Computed values

Calculations on the Mg_Hf–C_O center in monoclinic hafnium oxide (P2_1/c) with DFT-r2SCAN (remark: the host may rearrange around C_O–Mg_Hf(+4); C_O–Mg_Hf(+4) may not be converged) yield a transition level ε(2+/4+) measured from the VBM of 1.56 eV.
With DFT-HSE06, we obtain for As_Se in AlAuSe2 (Ibam) an acceptor ionization energy (-/0) of 0.07 eV and a transition level ε(-/0) measured down from the CBM of 1.97 eV.
Calculations on AgMnPO4 (P-1) with r²SCAN+U yield a bulk modulus B0 of 87 GPa.
With DFT-r2SCAN, we obtain for Al8Ir2Ti (Immm) a reflectance at 450 nm of 49 %, a reflectance at 550 nm of 45 %, a reflectance at 633 nm of 51 % and a reflectance at 650 nm of 52 %.
Calculations on Sc4GeTe3 (Cmmm) with r²SCAN+rVV10 yield a net spin moment of 0.00 μB/atom.
Calculations on FeRh6Ir (Fm-3m) with r²SCAN + SOC yield a magneto-crystalline anisotropy energy density K_MCA of -0.90 MJ/m³ and a magnetic anisotropy energy (MAE) of -0.61 meV per magnetic atom.
With DFT-r2SCAN, we obtain for AgPt3Fe2 (P4/mmm) an orbital-resolved DOS at EF for Fe 3d (eV⁻¹ per Fe atom) of 1.07, an orbital-resolved DOS at EF for Pt 5d (eV⁻¹ per Pt atom) of 0.32 and an orbital-resolved DOS at EF for Ag 4d (eV⁻¹ per Ag atom) of 0.084.
Calculations on C14H13NO2 (P-1) with r²SCAN+rVV10 yield a bulk modulus B0 of 11 GPa.
With v2-sregTM, we obtain for NiPtCo4Fe4 (Amm2) (P = 5 GPa) a density of states N(E) averaged over approximately EF ± 0.2 eV of 0.822 states/eV per atom, a spin polarization ratio near the Fermi energy of -51.58 % and a maximum local spin moment of 2.715 μ_B.
Calculations on BaPr2NiO5 (Immm) with r²SCAN+U yield an average Ba vibrational frequency ωav of 78 cm-1, an average Pr vibrational frequency ωav of 156 cm-1, an average Ni vibrational frequency ωav of 211 cm-1 and an average O vibrational frequency ωav of 351 cm-1.
Calculations on V_H in LaHPo (P-6m2) with DD-RSH-CAM yield a transition level ε(0/+) measured from the VBM of 1.57 eV and a donor ionization energy (0/+) of 0.74 eV.
With DFT-HSE06, we obtain for Ti_Sr in cubic strontium titanate (Pm-3m) (remark: further charges may be stable; The perfect crystal gains by a distortion that a defect or a carrier set off in another calculation, so it is probably unstable at 0 K, and these numbers are for the undistorted form) a transition level ε(+/2+) measured from the VBM of 2.64 eV and a transition level ε(+/2+) measured down from the CBM of 0.70 eV.
With PBEsol on HSE06 bands + SOC, we obtain for ordered Ga0.75Al0.25N (P-43m) (+0.8% [001] uniaxial strain) a 300 K electron mobility averaged over x, y and z of 1361 cm2/V·s, an electron mobility μe in the loading direction at T = 300 K of 1369 cm2/V·s and a mean electron mobility transverse to the applied stress at 300 K of 1357 cm2/V·s. Measurements on Ga0.75Al0.25N (alloy, amorphous) find an electron mobility of 63.1 cm²/(V s) (film, 4.6e+10 carriers per cm³, Hall mobility, undoped, pulsed laser deposited).
With DFT-HSE06, we obtain for AgKH2F4 (I422) a minimum optical phonon frequency ω_min at the Γ point (imaginary modes negative) of -55.31 cm-1.
With rVV10, we obtain for MgNi3C (Pm-3m) a net spin moment of 0.00 μB/atom.
With r²SCAN+rVV10, we obtain for ZrSc2Rb2Te6 (C2/m) an energy above the hull (EAH) of 1 meV/atom, a cohesive energy per atom of 4.19 eV/atom, a volumetric mass density of 4.73 g/cm^3 and an energy of formation including the spin-orbit interaction of -1.352 eV/atom.
Calculations on Al_Ti in ordered Hf0.5Ti0.5O2 (P2/c) with r²SCAN with HSE06 band edges yield a spectral width of the emission at T = 300 K (e⁻ capture, initial q = 0) of 0.64 eV.
With r²SCAN, on the structure from r²SCAN+rVV10, of the electrons alone, at long wavelengths, we obtain for SrGe5P6Se18 (Pc) a n_r2SCAN of 2.827 and a birefringence Δn (r2SCAN) of 0.245.
Calculations on InTeSe3 (P21/m) with r²SCAN+rVV10 yield a DOS(EF) (with SOC) of 0.11 per eV per atom.
Calculations on Mo3Ge/InGaP2(001) with r²SCAN with HSE06 band edges (remark: this method failed its lab check) yield a Schottky barrier height for electrons of 0.70 eV and a Schottky barrier height for holes of 1.04 eV.
With DFT-r2SCAN, we obtain for Ga3Ni4Mn (R-3m) a Mn magnetic moment of 3.70 μ_B.
Calculations on CuNi2Hf2 (P4/mbm) with DFT-r2SCAN yield a magnitude of CQ(Ni) of 25.9 MHz, a highest ν_NQR(Ni) of 13.0 MHz, an EFG Vzz (Cu) of 3.59 ×10²¹ V/m², a η of the EFG at Cu of 0.00, a magnitude of CQ(Cu) of 19.1 MHz and a highest ν_NQR(Cu) of 9.56 MHz.
Calculations on spinel Ti2LiO4 (Fd-3m) with vdW-DF-cx yield a computed band gap Eg of 0.00 eV.
Calculations on PbPtCd2Sr (I4mm) with BEEF-vdW yield a density of states N(E) averaged over approximately EF ± 0.2 eV of 0.548 states/eV per atom.